At the r2SCAN+D3(BJ) level, trigonal V4S5Se2Te (space group P3m1, no. 156) shows a net spin moment of 0.32 μ_B/atom.